DFT results

YRh4In3 (space group R-3m) / r2SCAN meta-GGA / nearest neighbours (Rh–In) 2.70 Å / nearest neighbours (Y–Rh) 2.86 Å
CsPaTe2 (space group R-3m) / r²SCAN+rVV10 / nearest neighbours (Pa–Te) 3.15 Å / nearest neighbours (Cs–Te) 3.75 Å
CaAc2PtO6 (space group P2_1/c) / r2SCAN meta-GGA / nearest neighbours (Pt–O) 2.03 Å / nearest neighbours (Ca–O) 2.25 Å / nearest neighbours (Ac–O) 2.52 Å
Ta3V7Si6 (space group P-62m) / r2SCAN meta-GGA / nearest neighbours (V–V) 2.42 Å / nearest neighbours (V–Si) 2.52 Å / nearest neighbours (Ta–Si) 2.57 Å
Na2CaCdF6 (space group P2_1/c) / r2SCAN meta-GGA / nearest neighbours (Cd–F) 2.21 Å / nearest neighbours (Ca–F) 2.23 Å / nearest neighbours (Na–F) 2.26 Å
La3RhSi3 (space group C2/m) / r2SCAN meta-GGA / nearest neighbours (Rh–Si) 2.36 Å / nearest neighbours (Si–Si) 2.48 Å / nearest neighbours (La–Si) 2.96 Å
LuRh3C (space group Pm-3m) / r2SCAN meta-GGA / nearest neighbours (Rh–C) 2.06 Å / nearest neighbours (Lu–Rh) 2.91 Å
RbOsTeO6 (space group P312) / r2SCAN meta-GGA / nearest neighbours (Te–O) 1.95 Å / nearest neighbours (Os–O) 1.96 Å / nearest neighbours (Rb–O) 2.89 Å
La2CuZnO6 (space group R-3) / r2SCAN meta-GGA / nearest neighbours (Cu–O) 1.93 Å / nearest neighbours (Zn–O) 2.01 Å / nearest neighbours (La–O) 2.44 Å
FePt7Cu4 (space group C2/m) / r2SCAN meta-GGA / nearest neighbours (Fe–Pt) 2.61 Å / nearest neighbours (Cu–Cu) 2.64 Å / nearest neighbours (Pt–Cu) 2.64 Å
CsNa2CuO2 (space group I4/mmm) / r2SCAN meta-GGA / nearest neighbours (Cu–O) 1.80 Å / nearest neighbours (Na–O) 2.41 Å / nearest neighbours (Cs–O) 3.19 Å
ZnV3O8 (space group Iba2) / r²SCAN+U / nearest neighbours (V–O) 1.63 Å / nearest neighbours (Zn–O) 1.99 Å
C14H40N6O16 (space group P-1) / r²SCAN+rVV10 / nearest neighbours (H–O) 0.97 Å / nearest neighbours (H–N) 1.03 Å / nearest neighbours (C–H) 1.09 Å / nearest neighbours (C–O) 1.24 Å
Ta3Mn3N (space group I4_1md) / r2SCAN meta-GGA / nearest neighbours (Ta–N) 2.16 Å / nearest neighbours (Mn–Mn) 2.38 Å
Ca12Ag6Sn (space group Im-3) / r2SCAN meta-GGA / nearest neighbours (Ag–Ag) 2.72 Å / nearest neighbours (Ca–Ag) 2.95 Å / nearest neighbours (Ca–Sn) 3.60 Å
Pt3Zn3Ga (space group R-3m) / r2SCAN meta-GGA / nearest neighbours (Pt–Ga) 2.60 Å / nearest neighbours (Pt–Zn) 2.60 Å
C12H13NO5 (space group P-1) / r²SCAN+rVV10 / nearest neighbours (H–N) 1.04 Å / nearest neighbours (H–O) 1.05 Å / nearest neighbours (C–H) 1.08 Å / nearest neighbours (C–O) 1.22 Å / nearest neighbours (C–C) 1.38 Å
NbPOCl8 (space group Pnma) / r²SCAN+rVV10 / nearest neighbours (P–O) 1.48 Å / nearest neighbours (P–Cl) 1.97 Å / nearest neighbours (Nb–O) 2.18 Å / nearest neighbours (Nb–Cl) 2.28 Å
Zr6NbZn5 (space group Immm) / r2SCAN meta-GGA / nearest neighbours (Zr–Zn) 2.86 Å / nearest neighbours (Zr–Nb) 2.91 Å
Ti4Nb4Al (space group Fmmm) / r2SCAN meta-GGA / nearest neighbours (Ti–Ti) 2.76 Å / nearest neighbours (Nb–Nb) 2.78 Å / nearest neighbours (Ti–Nb) 2.82 Å / nearest neighbours (Ti–Al) 2.83 Å
La8Co2Pt3 (space group C2/m) / r2SCAN meta-GGA / nearest neighbours (La–Co) 2.60 Å / nearest neighbours (La–Pt) 2.92 Å
PtSc7Br12 (space group R-3) / r²SCAN+rVV10 / nearest neighbours (Pt–Sc) 2.54 Å / nearest neighbours (Sc–Br) 2.72 Å
Ca2AuN (space group Cmcm) / r2SCAN meta-GGA / nearest neighbours (Ca–N) 2.39 Å / nearest neighbours (Au–Au) 2.86 Å
LaAlO3 (space group Imma) / r2SCAN meta-GGA / nearest neighbours (Al–O) 1.90 Å / nearest neighbours (La–O) 2.50 Å